Simulation summary

crystal & symmetry & method & result \\
\hline
Mg₈In₃ & C2/m & r²SCAN & 5s-projected local density of states at the Fermi level per eV per indium atom 0.074; 5p-projected local density of states at the Fermi level per eV per indium atom 0.52 \\
Tb₅Si₃C & P6₃/mcm & r²SCAN & 5d-projected local density of states at the Fermi level per eV per terbium atom 0.72; 3p-projected local density of states at the Fermi level per eV per silicon atom 0.70; 2p-projected local density of states at the Fermi level per eV per carbon atom 0.82 \\
VMnPd₁₄ & P4/mmm & r²SCAN & 3d-projected local density of states at the Fermi level per eV per vanadium atom 1.82; 3d-projected local density of states at the Fermi level per eV per manganese atom 0.12; 4d-projected local density of states at the Fermi level per eV per palladium atom 0.92 \\
RbTl2NpCl8 & P2/m & r2SCAN+rVV10 & 6s-projected local density of states at the Fermi level per eV per thallium atom 0.30; 6p-projected local density of states at the Fermi level per eV per thallium atom 0.021; 6d-projected local density of states at the Fermi level per eV per neptunium atom 0.040; 5f-projected local density of states at the Fermi level per eV per neptunium atom 0.25; 3p-projected local density of states at the Fermi level per eV per chlorine atom 0.13 \\
La2CuGa3Al4 & P-4m2 & r²SCAN & 5d-projected local density of states at the Fermi level per eV per lanthanum atom 0.35; 4f-projected local density of states at the Fermi level per eV per lanthanum atom 0.085; 3d-projected local density of states at the Fermi level per eV per copper atom 0.043; 4s-projected local density of states at the Fermi level per eV per gallium atom 0.031; 4p-projected local density of states at the Fermi level per eV per gallium atom 0.18; 3p-projected local density of states at the Fermi level per eV per aluminum atom 0.11 \\
TiCrNi₁₄ & P4/mmm & r²SCAN & 3d-projected local density of states at the Fermi level per eV per titanium atom 0.36; 3d-projected local density of states at the Fermi level per eV per chromium atom 1.09; 3d-projected local density of states at the Fermi level per eV per nickel atom 1.17 \\
YScGaGe & Amm2 & r²SCAN & 4d-projected local density of states at the Fermi level per eV per yttrium atom 0.58; 3d-projected local density of states at the Fermi level per eV per scandium atom 0.62; 4s-projected local density of states at the Fermi level per eV per gallium atom 0.009; 4p-projected local density of states at the Fermi level per eV per gallium atom 0.20; 4s-projected local density of states at the Fermi level per eV per germanium atom 0.004; 4p-projected local density of states at the Fermi level per eV per germanium atom 0.12 \\
Mn₂Pd₈In & C2/m & r²SCAN & 3d-projected local density of states at the Fermi level per eV per manganese atom 0.11; 4d-projected local density of states at the Fermi level per eV per palladium atom 0.23; 5s-projected local density of states at the Fermi level per eV per indium atom 0.074; 5p-projected local density of states at the Fermi level per eV per indium atom 0.32 \\
AgAu₂Sn₃ & Pnma & r²SCAN & 4d-projected local density of states at the Fermi level per eV per silver atom 0.050; 5d-projected local density of states at the Fermi level per eV per gold atom 0.089; 5s-projected local density of states at the Fermi level per eV per tin atom 0.075; 5p-projected local density of states at the Fermi level per eV per tin atom 0.42 \\
ScCr₄Al₈ & I4/mmm & r²SCAN & 3d-projected local density of states at the Fermi level per eV per scandium atom 0.62; 3d-projected local density of states at the Fermi level per eV per chromium atom 0.45; 3p-projected local density of states at the Fermi level per eV per aluminum atom 0.16 \\
cubic perovskite LiEuH₃ & - & r²SCAN & 5d-projected local density of states at the Fermi level per eV per europium atom 0.056; 4f-projected local density of states at the Fermi level per eV per europium atom 0.14; 1s-projected local density of states at the Fermi level per eV per hydrogen atom 0.006 \\
Y₁₀Ge₃Te₃ & P-62m & r²SCAN & 4d-projected local density of states at the Fermi level per eV per yttrium atom 0.75; 4s-projected local density of states at the Fermi level per eV per germanium atom 0.006; 4p-projected local density of states at the Fermi level per eV per germanium atom 0.093; 5s-projected local density of states at the Fermi level per eV per tellurium atom 0.009; 5p-projected local density of states at the Fermi level per eV per tellurium atom 0.060 \\
Sr₅MgGa₄ & P4/mmm & r²SCAN & 4d-projected local density of states at the Fermi level per eV per strontium atom 0.47; 4s-projected local density of states at the Fermi level per eV per gallium atom 0.040; 4p-projected local density of states at the Fermi level per eV per gallium atom 0.66 \\
EuIrP & P213 & r²SCAN & 5d-projected local density of states at the Fermi level per eV per europium atom 0.14; 4f-projected local density of states at the Fermi level per eV per europium atom 1.89; 5d-projected local density of states at the Fermi level per eV per iridium atom 0.20; 3p-projected local density of states at the Fermi level per eV per phosphorus atom 0.11 \\
Sr₆MgAg₅ & Immm & r²SCAN & 4d-projected local density of states at the Fermi level per eV per strontium atom 1.17; 4d-projected local density of states at the Fermi level per eV per silver atom 0.039 \\
CaSc₃Al₈ & R3m & r²SCAN & 3d-projected local density of states at the Fermi level per eV per calcium atom 0.57; 3d-projected local density of states at the Fermi level per eV per scandium atom 1.30; 3p-projected local density of states at the Fermi level per eV per aluminum atom 0.31 \\
Zr₅NbC₆ & C2/m & r²SCAN & 4d-projected local density of states at the Fermi level per eV per zirconium atom 0.16; 4d-projected local density of states at the Fermi level per eV per niobium atom 0.28; 2p-projected local density of states at the Fermi level per eV per carbon atom 0.17 \\
Cs₃TlMn₂Cl₉ & P-3m1 & r2SCAN+U+rVV10 & 6s-projected local density of states at the Fermi level per eV per thallium atom 0.72; 6p-projected local density of states at the Fermi level per eV per thallium atom 0.001; 3d-projected local density of states at the Fermi level per eV per manganese atom 0.061; 3p-projected local density of states at the Fermi level per eV per chlorine atom 0.086 \\
Ta₂V₁₁ & R-3m & r²SCAN & 5d-projected local density of states at the Fermi level per eV per tantalum atom 0.35; 3d-projected local density of states at the Fermi level per eV per vanadium atom 0.78 \\
V₂MnIr₃ & Cmmm & r²SCAN & 3d-projected local density of states at the Fermi level per eV per vanadium atom 0.76; 3d-projected local density of states at the Fermi level per eV per manganese atom 0.42; 5d-projected local density of states at the Fermi level per eV per iridium atom 0.39 \\
YMg2Al & P4/mmm & r²SCAN & 4d-projected local density of states at the Fermi level per eV per yttrium atom 0.99; 3p-projected local density of states at the Fermi level per eV per aluminum atom 0.58 \\
Ta₃W₄ & I4/mmm & r²SCAN & 5d-projected local density of states at the Fermi level per eV per tantalum atom 0.50; 5d-projected local density of states at the Fermi level per eV per tungsten atom 0.33 \\
C₈H₄CuN₄NiS₄ & P4₂/mmc & r2SCAN+rVV10 & 3d-projected local density of states at the Fermi level per eV per copper atom 0.73; 3d-projected local density of states at the Fermi level per eV per nickel atom 0.34; 2p-projected local density of states at the Fermi level per eV per carbon atom 0.019; 2p-projected local density of states at the Fermi level per eV per nitrogen atom 0.11; 1s-projected local density of states at the Fermi level per eV per hydrogen atom 0.003; 3p-projected local density of states at the Fermi level per eV per sulfur atom 0.083 \\
Zr₉Mo₄Pd & P6₃/mmc & r²SCAN & 4d-projected local density of states at the Fermi level per eV per zirconium atom 0.91; 4d-projected local density of states at the Fermi level per eV per molybdenum atom 0.82; 4d-projected local density of states at the Fermi level per eV per palladium atom 0.17 \\
BaAgBi & P6₃/mmc & r2SCAN+rVV10 & 5d-projected local density of states at the Fermi level per eV per barium atom 0.001; 4d-projected local density of states at the Fermi level per eV per silver atom 0.001; 6s-projected local density of states at the Fermi level per eV per bismuth atom 0.00; 6p-projected local density of states at the Fermi level per eV per bismuth atom 0.008 \\
YFe3Al9 & C2/m & r²SCAN & 4d-projected local density of states at the Fermi level per eV per yttrium atom 0.41; 3d-projected local density of states at the Fermi level per eV per iron atom 0.66; 3p-projected local density of states at the Fermi level per eV per aluminum atom 0.14 \\
Pd₄AgP & C2/c & r²SCAN & 4d-projected local density of states at the Fermi level per eV per palladium atom 0.24; 4d-projected local density of states at the Fermi level per eV per silver atom 0.067; 3p-projected local density of states at the Fermi level per eV per phosphorus atom 0.39 \\
Ni2FeTe6 & C2/m & r2SCAN+rVV10 & 3d-projected local density of states at the Fermi level per eV per nickel atom 0.37; 3d-projected local density of states at the Fermi level per eV per iron atom 0.68; 5s-projected local density of states at the Fermi level per eV per tellurium atom 0.017; 5p-projected local density of states at the Fermi level per eV per tellurium atom 0.36 \\
Ti₆PdIn & Pm-3 & r²SCAN & 3d-projected local density of states at the Fermi level per eV per titanium atom 1.19; 4d-projected local density of states at the Fermi level per eV per palladium atom 0.15; 5s-projected local density of states at the Fermi level per eV per indium atom 0.029; 5p-projected local density of states at the Fermi level per eV per indium atom 0.20 \\
Ca₂Zn₂Al & Immm & r²SCAN & 3d-projected local density of states at the Fermi level per eV per calcium atom 0.46; 3d-projected local density of states at the Fermi level per eV per zinc atom 0.007; 3p-projected local density of states at the Fermi level per eV per aluminum atom 0.40 \\
Ag3Mg4F12 & Im-3 & r²SCAN & 4d-projected local density of states at the Fermi level per eV per silver atom 3.58; 2p-projected local density of states at the Fermi level per eV per fluorine atom 0.36 \\
RhPtAg & P4/nmm & r²SCAN & 4d-projected local density of states at the Fermi level per eV per rhodium atom 1.41; 5d-projected local density of states at the Fermi level per eV per platinum atom 0.63; 4d-projected local density of states at the Fermi level per eV per silver atom 0.052 \\